DFT results

## Ti(0001) on DyCl$_{3}$(010), fit 2
r²SCAN+rVV10 results
minimum interfacial distance: 2.48 Å
interface dipole Δ: 1.02 eV